Computed values

ordered Mg0.25Hg0.75S (I-42m) (temperature: 900, bands: hse06, carriers: electrons, doping: 19) was studied in strained cells' stresses (r²SCAN+rVV10), where its longitudinal elastic stiffness given to AMSET equals 81 GPa.
NiPRh (P4/nmm) was studied in r²SCAN + spin-orbit coupling (remark: The undoped crystal's own electrons and holes change the coefficient by 10 μV/K or more up to 10²¹ per cm³ at 300 K, up to 10²¹ at 600 K and up to 10²¹ at 900 K, and the second set's often at heavier doping and lower temperature too. Those values, of which some even have their sign reversed, hang on the overlap, and on giving electrons and holes the same relaxation time. r2SCAN can close a real gap), where its undoped electrical conductivity over relaxation time at room temperature equals 210 ×10¹⁸ per Ω m s, its undoped electrical conductivity over relaxation time at 600 K equals 210 ×10¹⁸ per Ω m s and its undoped electrical conductivity over relaxation time at 900 K equals 210 ×10¹⁸ per Ω m s.